DFT results

Sr₂PtSnO₆ (strontium platinum tin oxide) in P2₁/c
functional: r²SCAN
E_above_hull: 31 meV atom⁻¹
E_coh: 5.03 eV per atom
density: 7.57 g/cm³
formation energy with SOC: -2.081 eV per atom

Ba₅SiSb₂ in Pnma
functional: r2SCAN+rVV10
E_above_hull: 0.0 meV atom⁻¹
E_coh: 3.71 eV per atom
density: 4.91 g/cm³
formation energy with SOC: -1.023 eV per atom

Na3TlBr6 in P21/c
functional: r2SCAN+rVV10
E_above_hull: 21 meV atom⁻¹
E_coh: 2.75 eV per atom
density: 4.43 g/cm³
formation energy with SOC: -1.280 eV per atom

CsCe2CuTeSe3 in Cmcm
functional: r2SCAN+rVV10
E_above_hull: 0.0 meV atom⁻¹
E_coh: 4.71 eV per atom
density: 5.67 g/cm³
formation energy with SOC: -1.681 eV per atom

calcium amidoborane (CaB₂N₂H₁₀) in C2
functional: r2SCAN+rVV10
E_above_hull: 37 meV atom⁻¹
E_coh: 3.68 eV per atom
density: 1.38 g/cm³

BaP₃ (barium phosphide) in C2/m
functional: r²SCAN
E_above_hull: 11 meV atom⁻¹
E_coh: 3.87 eV per atom
density: 3.85 g/cm³

fergusonite-type europium orthotantalate
functional: r²SCAN
E_above_hull: 0.0 meV atom⁻¹
E_coh: 6.84 eV per atom
density: 8.64 g/cm³
formation energy with SOC: -3.262 eV per atom

FrAcPo₂ in R3̄m
functional: r2SCAN+rVV10
E_above_hull: 0.0 meV atom⁻¹
density: 7.32 g/cm³
formation energy with SOC: -1.402 eV per atom

SrTh(BO3)2 in R-3
functional: r²SCAN
E_above_hull: 56 meV atom⁻¹
E_coh: 6.96 eV per atom
density: 5.24 g/cm³
formation energy with SOC: -3.250 eV per atom

C₅N₅S₃Cl in P2₁/c
functional: r2SCAN+rVV10
E_above_hull: 357 meV atom⁻¹
E_coh: 4.92 eV per atom
density: 1.95 g/cm³

Cs2CaSnBr6 in Fm-3m
functional: r2SCAN+rVV10
E_above_hull: 24 meV atom⁻¹
E_coh: 3.40 eV per atom
density: 3.98 g/cm³
formation energy with SOC: -1.777 eV per atom

KOsF6 in R-3
functional: r²SCAN
E_above_hull: 0.0 meV atom⁻¹
E_coh: 4.19 eV per atom
density: 4.87 g/cm³
formation energy with SOC: -2.409 eV per atom

La₂ZnVO₆ (lanthanum zinc vanadium oxide) in P2₁/c
functional: r2SCAN+U
E_above_hull: 1 meV atom⁻¹
density: 6.69 g/cm³

KBiGeTe3 in P3m1
functional: r2SCAN+rVV10
E_above_hull: 35 meV atom⁻¹
E_coh: 2.98 eV per atom
density: 5.90 g/cm³
formation energy with SOC: -0.433 eV per atom

Rb₂Hg₂UBr₆ (rubidium mercury uranium bromide) in C2/m
functional: r2SCAN+rVV10
E_above_hull: 123 meV atom⁻¹
E_coh: 3.03 eV per atom
density: 5.11 g/cm³
formation energy with SOC: -1.372 eV per atom

Ba₃La₃Ti₄NbO₁₈ in R3m
functional: r²SCAN
E_above_hull: 43 meV atom⁻¹
E_coh: 6.70 eV per atom
density: 6.23 g/cm³

Rb₃La₂YTe₆ (rubidium lanthanum yttrium telluride) in C2/m
functional: r2SCAN+rVV10
E_above_hull: 4 meV atom⁻¹
E_coh: 4.24 eV per atom
density: 4.90 g/cm³
formation energy with SOC: -1.705 eV per atom

C5H8N10 in P21
functional: r2SCAN+rVV10
E_above_hull: 290 meV atom⁻¹
E_coh: 4.49 eV per atom
density: 1.53 g/cm³

Sr₂Te₃O₈ in C2/c
functional: r²SCAN
E_above_hull: 40 meV atom⁻¹
E_coh: 4.40 eV per atom
density: 4.04 g/cm³
formation energy with SOC: -1.844 eV per atom

YInSn2Br8 in P2/m
functional: r2SCAN+rVV10
E_above_hull: 66 meV atom⁻¹
E_coh: 3.34 eV per atom
density: 4.27 g/cm³
formation energy with SOC: -1.181 eV per atom

Rb₂UBr₆ (rubidium uranium bromide) in Fm3̄m
functional: r2SCAN+U
E_above_hull: 11 meV atom⁻¹
density: 4.38 g/cm³

CaIn4Se7 in Pmn21
functional: r2SCAN+rVV10
E_above_hull: 77 meV atom⁻¹
E_coh: 3.52 eV per atom
density: 4.72 g/cm³

LaCe2I6 in P-1
functional: r2SCAN+rVV10
E_above_hull: 37 meV atom⁻¹
E_coh: 3.95 eV per atom
density: 5.37 g/cm³
formation energy with SOC: -1.532 eV per atom

Yb₆IrO₁₂ (ytterbium iridium oxide) in R3̄
functional: r²SCAN
E_above_hull: 0.0 meV atom⁻¹
E_coh: 5.75 eV per atom
density: 9.71 g/cm³
formation energy with SOC: -2.983 eV per atom

Rb₂MgCdF₆ (rubidium magnesium cadmium fluoride) in Fm3̄m
functional: r²SCAN
E_above_hull: 0.0 meV atom⁻¹
E_coh: 4.09 eV per atom
density: 4.65 g/cm³

Cs₆BaO₄ (cesium barium oxide) in P6₃mc
functional: r2SCAN+rVV10
E_above_hull: 11 meV atom⁻¹
E_coh: 3.14 eV per atom
density: 5.47 g/cm³

FeSi-type RuSi in P213
functional: r²SCAN
E_above_hull: 0.0 meV atom⁻¹
E_coh: 6.14 eV per atom
density: 8.24 g/cm³
measured: density = 8.25 g/cm³ (FeSi type)

RbCeCl₄ (rubidium cerium chloride) in Pnma
functional: r2SCAN+U
E_above_hull: 15 meV atom⁻¹
density: 3.68 g/cm³

C₁₈H₂₀N₄O₈ in P1̄
functional: r2SCAN+rVV10
E_above_hull: 334 meV atom⁻¹
E_coh: 4.80 eV per atom
density: 1.57 g/cm³

BaLuCo₄O₇ (barium lutetium cobalt oxide) in Pna2₁
functional: r2SCAN+U
E_above_hull: 0.0 meV atom⁻¹
density: 6.31 g/cm³

U2O2IBr in P4mm
functional: r2SCAN+rVV10
E_above_hull: 6 meV atom⁻¹
E_coh: 6.04 eV per atom
density: 8.72 g/cm³
formation energy with SOC: -2.555 eV per atom

LiMg₂ScSe₄ (lithium magnesium scandium selenide) in P2/m
functional: r²SCAN
E_above_hull: 42 meV atom⁻¹
E_coh: 4.00 eV per atom
density: 4.24 g/cm³